DFT results

r2SCAN with independent particles and HSE06's gap, at 589 nm run on YCrO3 in Pnma finished: birefringence Δn at 589 nm for a photon energy below the direct gap = 0.038, refractive index at 589 nm (for photon energies below the direct gap) = 2.13